Computed values

Crystal & Space group & Theory & Effective mass of electrons [m0] \\
\hline
monoclinic Ca$_{2}$GaNbO$_{6}$ & #12 & DFT-r2SCAN & 1.40 \\